DFT results

According to r²SCAN+rVV10, hexagonal GeNb₂MoS₆ in P6₃/mcm has a magnetic moment of 0.00 μB per formula unit.
According to r2SCAN meta-GGA, hexagonal InRuO₃ in P6₃22 has a magnetic moment of 0.3 μB per formula unit.
According to r2SCAN meta-GGA, tetragonal K₂PaMoO₆ in I4/mmm has a magnetic moment of 0.00 μB per formula unit.
At the r2SCAN meta-GGA level, monoclinic SrRhF₇ in P2₁ shows a magnetic moment of 0.00 μB per formula unit.
At the rVV10 level, trigonal VSnTe₄ in P3m1 (remark: another spin order may be lower) shows a magnetic moment of 1.54 μB per formula unit.
According to r2SCAN meta-GGA, K2MgMnF6 in P4/mmm has a magnetic moment of 0.00 μB per formula unit.
At the r2SCAN meta-GGA level, cubic Ti₂MoSn in Fm3̄m shows a magnetic moment of 0.00 μB per formula unit.
According to r2SCAN meta-GGA, YMoN3 in C2/c has a magnetic moment of 0.00 μB per formula unit.